a-Tm0.7La0.3O1.29N0.14 deposited on GaN | r²SCAN with hybrid band edges (remark: a learned potential made the glass; 4f levels left out) | valence band offset (barrier for holes) -0.629 eV